Computed values

Rb2NaGaBi2 in Ibam by r2SCAN+rVV10 => unit-cell volume (24 atoms) 864.7 Å³